{"compound": "PdMnAs", "space_group": "P4/nmm", "method": "GGA-PBE", "largest local moment [Bohr magnetons]": 3.73, "magnetization [T]": 0.95, "magnitude of the spin polarisation of the Fermi-level density of states [%]": 70, "magnetic energy difference ΔE = E_other − E_FM (lowest-energy other order) [meV per magnetic atom]": 41}